Calculated properties

Formula  Space group  Method  Electron band mass [m₀]
Ac3Ta2N5S2  I4/mmm, no. 139  r²SCAN  0.21